Computed values

MACE-MPA-0 (machine-learned potential) run on WTiO5 (space group Amm2, no. 38) finished: volume of the conventional unit cell = 190.0 Å³, number of formula units Z = 2, volume per atom = 13.57 Å³
HSE06+D3 run on AsSe2 (space group C2/m, no. 12) finished: volume of the unit cell = 310.0 Å³, number of atoms in the cell = 12
DFT (PBEsol) run on Co8Si (space group I4/mmm, no. 139) finished: unit-cell volume (18 atoms) = 186.4 Å³
DFT (r2SCAN) run on CaPbMgTe3 (space group C2/m) finished: volume of the conventional unit cell (24 atoms) = 751.9 Å³